First-principles data

Formula	Space group	Theory	Result
C4H9N7	P21/m	r2SCAN+rVV10	unit cell volume 347.2 Å³; number of atoms in the cell 40
Ru2TiHfH6	Amm2	r2SCAN	cell volume V 164.8 Å³; number of formula units Z 2